DFT results

According to r2SCAN, IrBaAsH [P4/nmm, tetragonal] has a density of 8.35 g/cm^3, an E_coh of 4.31 eV atom⁻¹ and a DOS(EF) of 0.37 per eV per atom.